First-principles data

NaBiIn$_{4}$S$_{8}$ in R3m, No. 160 / r2SCAN+rVV10 / hole mass (in the ab plane) 1.9 m_e / hole mass (along c) 0.79 m_e
C6H4N2O2S3 in P21/c / r2SCAN+rVV10 / hole mass (along c) 2.3 m_e / hole mass (normal to the bc plane) 25 m_e
TlScSeS in R3m, No. 160 / r2SCAN+rVV10 / hole mass (in the ab plane) 0.72 m_e / hole mass (along c) 0.16 m_e
AgGaOS in P2$_{1}$/c, No. 14 / DFT-r2SCAN / hole mass (along c) 1.0 m_e / hole mass (along b) 1.1 m_e / hole mass (normal to the bc plane) 7.1 m_e
OsOCl$_{2}$ in Immm, No. 71 / r2SCAN+rVV10 / hole mass (along b) 0.13 m_e / hole mass (along a) 10 m_e / hole mass (along c) 28 m_e
CsCdNpS$_{3}$ in Cmcm, No. 63 / r2SCAN+rVV10 / hole mass (along c) 0.54 m_e
K$_{3}$Na$_{3}$MnCl$_{8}$ in R$\bar{3}$m, No. 166 / r2SCAN+U+rVV10 / hole mass (in the ab plane) 6.0 m_e / hole mass (along c) 15 m_e
BaAg$_{2}$SiTe$_{2}$Se$_{2}$ in C2, No. 5 / r2SCAN+rVV10 / hole mass (at 8° from the normal to the ab plane) 0.23 m_e / hole mass (along b) 0.29 m_e / hole mass (at 8° from a) 0.63 m_e
RbKSrH$_{4}$ in I4mm, No. 107 / r2SCAN+rVV10 / hole mass (in the ab plane) 4.6 m_e / hole mass (along c) 1.5 m_e
K$_{3}$ReO$_{4}$ in I$\bar{4}$2m, No. 121 / DFT-r2SCAN / hole mass (in the ab plane) 17 m_e / hole mass (along c) 6.7 m_e
VOF$_{2}$ in Cc, No. 9 / r2SCAN+U / hole mass (along c) 6.8 m_e / hole mass (along b) 18 m_e
Ba$_{3}$SbP in P2$_{1}$/c, No. 14 / r2SCAN+rVV10 / hole mass (along c) 1.2 m_e / hole mass (along b) 1.5 m_e / hole mass (normal to the bc plane) 13 m_e
NaMgGaF$_{6}$ in P$\bar{3}$1c, No. 163 / DFT-r2SCAN / hole mass (in the ab plane) 27 m_e / hole mass (along c) 11 m_e
CaAg2F8 in P4/mcc / DFT-r2SCAN / hole mass (in the ab plane) 2.9 m_e / hole mass (along c) 7.3 m_e
Mg$_{4}$Sb$_{2}$O$_{9}$ in P$\bar{1}$, No. 2 / DFT-r2SCAN / hole mass (at 9° from b) 7.4 m_e / hole mass (at 9° from a) 14 m_e / hole mass (at 4° from the normal to the ab plane) 45 m_e
Cs$_{2}$KBP$_{2}$ in C2/m, No. 12 / r2SCAN+rVV10 / hole mass (along b) 5.5 m_e / hole mass (at 12° from a) 10 m_e / hole mass (at 12° from the normal to the ab plane) 21 m_e
Pb3Bi2Te6 in R-3m / r2SCAN+rVV10 / hole mass (in the ab plane) 0.16 m_e / hole mass (along c) 1.3 m_e
NH$_{4}$B$_{3}$O$_{5}$ in C2/c, No. 15 / DFT-r2SCAN / hole mass (at 3° from c) 1.9 m_e / hole mass (at 3° from the normal to the bc plane) 8.3 m_e / hole mass (along b) 18 m_e
CaSb$_{2}$O$_{4}$ in P4$_{2}$/mbc, No. 135 / DFT-r2SCAN / hole mass (in the ab plane) 2.0 m_e / hole mass (along c) 1.5 m_e
AgMg$_{4}$(AsO$_{4}$)$_{3}$ in I$\bar{4}$2d, No. 122 / DFT-r2SCAN / hole mass (in the ab plane) 6.7 m_e
Ga$_{2}$SeS$_{2}$ in Cc, No. 9 / DFT-r2SCAN / hole mass (at 3° from c) 0.64 m_e / hole mass (at 3° from the normal to the bc plane) 2.7 m_e / hole mass (along b) 7.7 m_e
NaBi$_{3}$O$_{4}$Br$_{2}$ in Amm2, No. 38 / DFT-r2SCAN / hole mass (along b) 1.2 m_e / hole mass (along c) 2.9 m_e / hole mass (along a) 4.6 m_e
NH$_{4}$Fe(HPO$_{3}$)$_{2}$ in P6$_{3}$mc, No. 186 / r2SCAN+U+rVV10 / hole mass (in the ab plane) 1.4 m_e
C24H22CoN8O4S2 in P-1 / r2SCAN+rVV10 / hole mass (along a) 18 m_e